Simulation summary

We ran r²SCAN on CaS2 (Immm) and found that its unit cell volume is 140.9 Å³, its number of formula units Z is 2 and its volume per atom is 23.49 Å³.
We ran r²SCAN on tetragonal NbO₅V (P4) and found that its unit cell volume (14 atoms) is 185.9 Å³.
We ran r²SCAN on hexagonal Bi₂Hf₃OsZr₃ (P6̄2m) and found that its unit cell volume (9 atoms) is 201.1 Å³.
We ran rev-vdW-DF2 on rhombohedral SeTl (R3̄m) and found that its unit cell volume (hexagonal axes) is 383.5 Å³, its number of formula units Z is 6 and its volume per atom is 31.96 Å³.
When InP is calculated with GFN1-xTB (tight binding), the unit cell volume (Z = 4) is 213.3 Å³.
We ran non-SCC DFTB (tight binding) on α-quartz SiO2 (P3121) and found that its unit cell volume is 110.7 Å³ and its number of formula units Z is 3.
When trigonal Pb₃Si₃Sn₂ (P3m1) is calculated with PET-OMat-S (machine-learned potential), the unit cell volume is 255.6 Å³ and the number of atoms in the cell is 8.
When TaNbCr3Ni (P2/m) is calculated with GGA-PBEsol, the unit cell volume (12 atoms) is 158.0 Å³.
We ran r²SCAN on Hf2ZrN2 (R-3m) and found that its unit cell volume (hexagonal axes) is 211.1 Å³ and its number of formula units Z is 3.
We ran r2SCANh on zinc-blende InAs (F-43m) and found that its unit cell volume is 225.9 Å³ and its number of formula units Z is 4.
When IrCu5 (R32) is calculated with r²SCAN, the unit cell volume (hexagonal axes, Z = 3) is 217.3 Å³ and the volume per atom is 12.07 Å³.
When PtPd3Si3Ge (Cc) is calculated with PET-OMat-S (machine-learned potential), the unit cell volume is 497.6 Å³ and the number of atoms in the cell is 32.
When tetragonal BiNbO₆Sn₂ (P4/mmm) is calculated with MACE-MPA-0 (machine-learned potential), the unit cell volume (10 atoms) is 154.5 Å³.
We ran GGA-PBE on trigonal CrN₄Nb₂W (P3̄m1) (remark: not the ground state) and found that its unit cell volume is 81.32 Å³, its number of formula units Z is 1 and its volume per atom is 10.17 Å³.
When monoclinic Al₂Cu₃InSe₆ (C2) is calculated with rVV10, the unit cell volume is 544.4 Å³ and the number of formula units Z is 2.
When Cs-I is calculated with vdW-DF, the unit cell volume is 171.3 Å³, the number of atoms in the cell is 2 and the volume per atom is 85.63 Å³.